MoVIr2 [P4/mmm], on the lattice of NbVIr2 / HSE06 / density of states within about 0.2 eV of the Fermi level: 0.695 states/eV per atom / mean Fermi velocity: 5.368 10⁵ m/s
ZnCoS2 [P-4m2, tetragonal] / r2SCAN / computed band gap: 1.05 eV